Calculated properties

Q: What does hybrid DFT (HSE06) give for zinc-blende BePo (F-43m)?
A: The net moment per formula unit is 0.00 μB.

Task: estimate the vdW-DF-cx result for TiIrCoCu (F-43m) (remark: another spin order may be lower).
Answer: net moment per formula unit 0.50 μB